DFT results

According to r²SCAN+rVV10, rhombohedral Ca3La2Co6 (R-3m) has a shear modulus of 21 GPa and a Young's modulus of 56 GPa.
According to r²SCAN+U, tetragonal NiPd2O3 (P42/mmc) has a largest atomic moment of 1.53 μB, a magnetisation of 0.00 T, a size of the spin polarisation at Fermi level of 0.00 % and a lead of parallel spins over the best other order of -13.5 meV per magnetic atom.
At the HSE06 level, a Si-on-vanadium substitution in tetragonal aluminium vanadate (AlVO4) (I-4) (remark: further charges may be stable) shows a transition level above valence band (0/-1) of 1.32 eV and a transition level below conduction band (0/-1) of 3.70 eV.
At the r²SCAN+rVV10 level, monoclinic Ge2SiAs3 (C2/m) shows an isochoric specific heat at 298 K of 0.341 J/(g K).
According to r²SCAN shifted to the HSE06 gap, triclinic RbTlGeO3 (P-1) has a refractive index at long wavelengths of 1.84, an electronic permittivity of 3.39, a refractive index at 589 nm of 1.89, a birefringence at long wavelengths of 0.067, a birefringence at 589 nm of 0.073 and a Abbe number of 22.
According to PBEsol, rhombohedral Hf2V3Ni (R-3m) has a lowest optical phonon at the zone centre (negative if imaginary) of 124.5 cm⁻¹.
At the HISS level, tetragonal Pb3GeSe4 (P4/mmm) shows a calculated smallest direct gap of 0.636 eV and a hole mass (harmonic mean over directions) of 0.110 m_e.
At the PBEsol level, MgTl2SiSe4 (I-42m) shows an elastic constant C13 of 18.54 GPa, an elastic constant C33 of 79.95 GPa, an elastic constant C44 of 11.02 GPa, a Poisson's ratio (Hill average) of 0.316, a longitudinal speed of sound in a polycrystal of 2.786 km/s and a transverse speed of sound in a polycrystal of 1.446 km/s.